Q: What does r²SCAN+rVV10 give for a Si3N4(11-20) (P63/m)/Ba2ZnN2(110) (I4/mmm) junction?
A: The W_sep is 1.56 J/m2, the shortest nearest-neighbor distance across the interface is 1.67 Å and the interface dipole potential is 2.28 eV.

Q: What does DFT-r2SCAN give for CdGa4Sb4S (R3m)?
A: The volume per atom is 28 A^3/atom.

Q: What does DFT-r2SCAN give for Ba2Sr5Ca6 (Pbam)?
A: The average volume of barium atoms by Bader partitioning is 47.6 Å³, the average volume of strontium atoms by Bader partitioning is 46.9 Å³ and the average volume of calcium atoms by Bader partitioning is 62.2 Å³.

Task: estimate the r²SCAN with HSE06 band edges result for N on O's site in HgCdO2 (C2/m) (in equilibrium with the phases into which the crystal would decompose) (remark: The perfect crystal gains by a distortion that a defect or a carrier set off in another calculation, so it is probably unstable at 0 K, and these numbers are for the undistorted form).
Answer: formation energy (E_F = E_g/2) 4.30 eV

Task: estimate the DFT-r2SCAN result for Bi4Ta2O11 (P-1).
Answer: inverse volume compressibility 79.0 GPa

Q: What does DFT-r2SCAN give for WIr3 (Pmmn)?
A: The ΔE_f is -0.3 eV/atom.

Task: estimate the DFT-r2SCAN result for GaN (P42/mnm).
Answer: nearest-neighbour bond length d(Ga–N) 1.92 Å

Q: What does DFT-r2SCAN give for BaZn(BO3)F (P-6)?
A: The B/G ratio is 2.87, the longitudinal sound velocity is 5.25 km/s, the transverse speed of sound is 2.56 km/s, the average elastic wave velocity v_m is 2.88 km/s, the Debye temperature is 359 K and the κ_L,min is 1.0 W/mK.